Simulation summary

r²SCAN predicts that ZrRh5In4 (space group P4/mmm) has a Vzz(Zr) of 2.75 ×10²¹ V/m², an EFG asymmetry (Zr) of 0.00, a magnitude of e²qQ/h at the Zr site of 11.7 MHz and a position of the highest-frequency peak in the zirconium NQR spectrum of 3.52 MHz.
r²SCAN gives ScMnRh2 (space group P4/mmm) a Vzz(Sc) of -0.52 ×10²¹ V/m², an EFG asymmetry (Sc) of 0.00, a magnitude of e²qQ/h at the Sc site of 2.79 MHz, a position of the highest-frequency peak in the scandium NQR spectrum of 0.598 MHz, a Vzz(Mn) of 0.46 ×10²¹ V/m² and an EFG asymmetry (Mn) of 0.00.
r²SCAN predicts that Y2PdAu8 (space group Immm) has a Vzz(Y) of 4.98 ×10²¹ V/m², an EFG asymmetry (Y) of 0.83, an EFG asymmetry (Pd) of 0.98, a magnitude of e²qQ/h at the Pd site of 34.7 MHz and a position of the highest-frequency peak in the palladium NQR spectrum of 9.21 MHz.
r²SCAN gives Mg8Sb (space group I4/mmm) a Vzz(Sb) of -6.76 ×10²¹ V/m², an EFG asymmetry (Sb) of 0.00, a magnitude of e²qQ/h at the Sb site of 88.7 MHz and a position of the highest-frequency peak in the antimony NQR spectrum of 26.6 MHz.
r²SCAN gives CaPd5Si2 (space group Immm) a Vzz(Ca) of -1.07 ×10²¹ V/m², an EFG asymmetry (Ca) of 0.97, a magnitude of e²qQ/h at the Ca site of 1.06 MHz, a position of the highest-frequency peak in the calcium NQR spectrum of 0.204 MHz, a Vzz(Si) of 3.27 ×10²¹ V/m² and an EFG asymmetry (Si) of 0.13.
r²SCAN predicts that Ca3Mg4Zn4 (space group Immm) has a Vzz(Mg) of -0.74 ×10²¹ V/m², an EFG asymmetry (Mg) of 0.00, a magnitude of e²qQ/h at the Mg site of 3.57 MHz and a position of the highest-frequency peak in the magnesium NQR spectrum of 1.07 MHz.
r2SCAN+rVV10 predicts that SrSnSb2 (space group I4/mcm) has a Vzz(Sr) of 2.11 ×10²¹ V/m², an EFG asymmetry (Sr) of 0.00, a magnitude of e²qQ/h at the Sr site of 15.6 MHz, a position of the highest-frequency peak in the strontium NQR spectrum of 2.60 MHz, a Vzz(Sn) of 0.40 ×10²¹ V/m² and an EFG asymmetry (Sn) of 0.00.
r²SCAN predicts that Sc2Rh3Pt3 (space group Pmmm) has a Vzz(Sc) of 0.22 ×10²¹ V/m², an EFG asymmetry (Sc) of 0.60, a magnitude of e²qQ/h at the Sc site of 1.17 MHz and a position of the highest-frequency peak in the scandium NQR spectrum of 0.241 MHz.
r2SCAN+rVV10 gives RbTbTe2 (space group R-3m) a Vzz(Rb) of -3.44 ×10²¹ V/m², an EFG asymmetry (Rb) of 0.00, a magnitude of e²qQ/h at the Rb site of 11.1 MHz, a position of the highest-frequency peak in the rubidium NQR spectrum of 5.56 MHz, a Vzz(Te) of -0.45 ×10²¹ V/m² and an EFG asymmetry (Te) of 0.00.
r²SCAN gives YRe4Si2 (space group P42/mnm) a Vzz(Si) of 2.26 ×10²¹ V/m² and an EFG asymmetry (Si) of 0.57.
r²SCAN gives LaYPt4In2 (space group P-6m2) a Vzz(La) of -8.83 ×10²¹ V/m², an EFG asymmetry (La) of 0.00, a magnitude of e²qQ/h at the La site of 44.0 MHz, a position of the highest-frequency peak in the lanthanum NQR spectrum of 9.42 MHz, a Vzz(Y) of -4.20 ×10²¹ V/m² and an EFG asymmetry (Y) of 0.00.
r2SCAN+rVV10 gives Ca2BiAs2 (space group P4/mbm) a Vzz(Ca) of 2.32 ×10²¹ V/m², an EFG asymmetry (Ca) of 0.53, a magnitude of e²qQ/h at the Ca site of 2.29 MHz, a position of the highest-frequency peak in the calcium NQR spectrum of 0.476 MHz, a Vzz(Bi) of -59.3 ×10²¹ V/m² and an EFG asymmetry (Bi) of 0.00.
r2SCAN+U gives Rb2KV2F7 (space group I4/mmm) a Vzz(Rb) of -0.97 ×10²¹ V/m², an EFG asymmetry (Rb) of 0.00, a magnitude of e²qQ/h at the Rb site of 3.13 MHz, a position of the highest-frequency peak in the rubidium NQR spectrum of 1.57 MHz, a Vzz(K) of 0.174 ×10²¹ V/m² and an EFG asymmetry (K) of 0.00.
r²SCAN gives PbGaF5 (space group C2/c) a Vzz(Pb) of -9.46 ×10²¹ V/m², an EFG asymmetry (Pb) of 0.88, a Vzz(Ga) of -7.23 ×10²¹ V/m², an EFG asymmetry (Ga) of 0.87, a magnitude of e²qQ/h at the Ga site of 29.9 MHz and a position of the highest-frequency peak in the gallium NQR spectrum of 16.7 MHz.
r2SCAN+rVV10 gives Mn3CrS8 (space group R-3m) a Vzz(Mn) of -1.61 ×10²¹ V/m², an EFG asymmetry (Mn) of 0.55, a magnitude of e²qQ/h at the Mn site of 12.8 MHz, a position of the highest-frequency peak in the manganese NQR spectrum of 3.66 MHz, a Vzz(Cr) of 1.87 ×10²¹ V/m² and an EFG asymmetry (Cr) of 0.96.
r²SCAN predicts that Pt3Ga2Bi (space group Cmcm) has a Vzz(Ga) of 2.65 ×10²¹ V/m², an EFG asymmetry (Ga) of 0.78, a magnitude of e²qQ/h at the Ga site of 11.0 MHz, a position of the highest-frequency peak in the gallium NQR spectrum of 6.02 MHz, a Vzz(Bi) of -11.1 ×10²¹ V/m² and an EFG asymmetry (Bi) of 0.74.
r²SCAN predicts that SrScGa2Al2 (space group P-3m1) has a Vzz(Sc) of -0.04 ×10²¹ V/m², an EFG asymmetry (Sc) of 0.00, a magnitude of e²qQ/h at the Sc site of 0.231 MHz, a position of the highest-frequency peak in the scandium NQR spectrum of 0.049 MHz, a Vzz(Ga) of 4.93 ×10²¹ V/m² and an EFG asymmetry (Ga) of 0.00.
r²SCAN predicts that La2Ir2Sn (space group C2/c) has a Vzz(La) of -11.1 ×10²¹ V/m², an EFG asymmetry (La) of 0.99, a magnitude of e²qQ/h at the La site of 55.2 MHz, a position of the highest-frequency peak in the lanthanum NQR spectrum of 10.6 MHz, a Vzz(Sn) of 5.51 ×10²¹ V/m² and an EFG asymmetry (Sn) of 0.34.
r²SCAN predicts that LaMgCu2Zn2 (space group P-3m1) has a Vzz(Zn) of 4.38 ×10²¹ V/m², an EFG asymmetry (Zn) of 0.00, a magnitude of e²qQ/h at the Zn site of 12.9 MHz and a position of the highest-frequency peak in the zinc NQR spectrum of 3.87 MHz.
r2SCAN+U gives KMn(CO3)F (space group P-6c2) a Vzz(K) of -2.22 ×10²¹ V/m², an EFG asymmetry (K) of 0.00, a magnitude of e²qQ/h at the K site of 3.24 MHz, a position of the highest-frequency peak in the potassium NQR spectrum of 1.62 MHz, a Vzz(Mn) of -0.65 ×10²¹ V/m² and an EFG asymmetry (Mn) of 0.01.
r2SCAN+rVV10 gives TiAsTe4 (space group C2/m) a Vzz(Ti) of -1.56 ×10²¹ V/m², an EFG asymmetry (Ti) of 0.99, a magnitude of e²qQ/h at the Ti site of 9.31 MHz, a position of the highest-frequency peak in the titanium NQR spectrum of 1.79 MHz, a Vzz(As) of -4.00 ×10²¹ V/m² and an EFG asymmetry (As) of 0.98.
r2SCAN+rVV10 predicts that CsVS2 (space group C2/c) has a Vzz(Cs) of -3.54 ×10²¹ V/m², an EFG asymmetry (Cs) of 0.80, a magnitude of e²qQ/h at the Cs site of 0.294 MHz, a position of the highest-frequency peak in the cesium NQR spectrum of 0.059 MHz, a Vzz(V) of -7.97 ×10²¹ V/m² and an EFG asymmetry (V) of 0.21.
r²SCAN gives Ba2InSn3 (space group Fmmm) a Vzz(In) of -3.15 ×10²¹ V/m², an EFG asymmetry (In) of 0.25, a magnitude of e²qQ/h at the In site of 58.8 MHz and a position of the highest-frequency peak in the indium NQR spectrum of 9.76 MHz.
r²SCAN predicts that SrAg2O2 (space group I41/amd) has a Vzz(O) of -5.12 ×10²¹ V/m², an EFG asymmetry (O) of 0.29, a magnitude of e²qQ/h at the O site of 3.17 MHz and a position of the highest-frequency peak in the oxygen NQR spectrum of 0.936 MHz.